Computed values

## Nb2RhIr9 (space group P4/mmm, No. 123)
r²SCAN results
states at the Fermi level per eV per atom of its element (Nb 4d): 0.39
states at the Fermi level per eV per atom of its element (Rh 4d): 1.72
states at the Fermi level per eV per atom of its element (Ir 5d): 0.63

## La2Ni2I (space group P-6m2)
r2SCAN+rVV10 results
states at the Fermi level per eV per atom of its element (La 5d): 0.94
states at the Fermi level per eV per atom of its element (La 4f): 0.073
states at the Fermi level per eV per atom of its element (Ni 3d): 0.80
states at the Fermi level per eV per atom of its element (I 5p): 0.049

## Ba2RhIn (space group Amm2, No. 38)
r²SCAN results
states at the Fermi level per eV per atom of its element (Ba 5d): 0.41
states at the Fermi level per eV per atom of its element (Rh 4d): 0.29
states at the Fermi level per eV per atom of its element (In 5s): 0.018
states at the Fermi level per eV per atom of its element (In 5p): 0.53

## MgZr4Te8 (space group C2/m)
r2SCAN+rVV10 results
states at the Fermi level per eV per atom of its element (Zr 4d): 0.97
states at the Fermi level per eV per atom of its element (Te 5s): 0.008
states at the Fermi level per eV per atom of its element (Te 5p): 0.12

## Zr2Ir3PtSi4 (space group P-4m2, No. 115)
r²SCAN results
states at the Fermi level per eV per atom of its element (Zr 4d): 0.56
states at the Fermi level per eV per atom of its element (Ir 5d): 0.22
states at the Fermi level per eV per atom of its element (Pt 5d): 0.090
states at the Fermi level per eV per atom of its element (Si 3p): 0.15

## SrRh6Ge3Si (space group P-6m2)
r²SCAN results
states at the Fermi level per eV per atom of its element (Sr 4d): 0.20
states at the Fermi level per eV per atom of its element (Rh 4d): 0.54
states at the Fermi level per eV per atom of its element (Ge 4s): 0.039
states at the Fermi level per eV per atom of its element (Ge 4p): 0.15
states at the Fermi level per eV per atom of its element (Si 3p): 0.11

## NiPt4Al (space group Cmmm, No. 65)
r²SCAN results
states at the Fermi level per eV per atom of its element (Ni 3d): 0.80
states at the Fermi level per eV per atom of its element (Pt 5d): 0.43
states at the Fermi level per eV per atom of its element (Al 3p): 0.12

## YScPd4Sn2 (space group R-3m)
r²SCAN results
states at the Fermi level per eV per atom of its element (Y 4d): 0.55
states at the Fermi level per eV per atom of its element (Sc 3d): 0.64
states at the Fermi level per eV per atom of its element (Pd 4d): 0.27
states at the Fermi level per eV per atom of its element (Sn 5s): 0.033
states at the Fermi level per eV per atom of its element (Sn 5p): 0.53

## RbMnUSe3 (space group Cmcm, No. 63)
r2SCAN+rVV10 results
states at the Fermi level per eV per atom of its element (Mn 3d): 0.24
states at the Fermi level per eV per atom of its element (U 6d): 0.29
states at the Fermi level per eV per atom of its element (U 5f): 0.52
states at the Fermi level per eV per atom of its element (Se 4p): 0.035

## TlMnHfS3 (space group Cmcm, No. 63)
r²SCAN results
states at the Fermi level per eV per atom of its element (Tl 6s): 0.008
states at the Fermi level per eV per atom of its element (Tl 6p): 0.16
states at the Fermi level per eV per atom of its element (Mn 3d): 0.42
states at the Fermi level per eV per atom of its element (Hf 5d): 0.72
states at the Fermi level per eV per atom of its element (S 3p): 0.050

## Y2NiPd (space group Pmc2_1, No. 26)
r²SCAN results
states at the Fermi level per eV per atom of its element (Y 4d): 0.88
states at the Fermi level per eV per atom of its element (Ni 3d): 0.32
states at the Fermi level per eV per atom of its element (Pd 4d): 0.10

## Y2IrPd (space group P4/mmm, No. 123)
r²SCAN results
states at the Fermi level per eV per atom of its element (Y 4d): 0.48
states at the Fermi level per eV per atom of its element (Ir 5d): 0.85
states at the Fermi level per eV per atom of its element (Pd 4d): 0.15